1. ordered HgS0.5Se0.25Te0.25 (I-42m): GGA-PBEsol (remark: doubtful: two programs disagree under PBEsol) basal-plane (⊥ c) lattice thermal conductivity at T = 300 K 0.565 W/(m K)